Calculated properties

DFT (r2SCAN) gives antiferroelectric lead magnesium tungstate a magnetization M of 0.0 μB per atom.